First-principles data

HfNiSi2 (Pmn21) was studied in CHGNet 0.3.0 (machine-learned potential), where its unit cell volume equals 114.7 Å³ and its number of formula units Z equals 2.